At the r²SCAN level, distrontium diborate (space group P21/c) shows a mean phonon frequency (Sr) of 142 cm-1, a mean phonon frequency (B) of 893 cm-1 and a mean phonon frequency (O) of 474 cm-1.